Calculated properties

SrO2 in C2/c, at 7.5 GPa by DFT-PBEsol → longest O bond length in the first coordination shell 1.476 Å, (V − V0)/V0 -14.04 %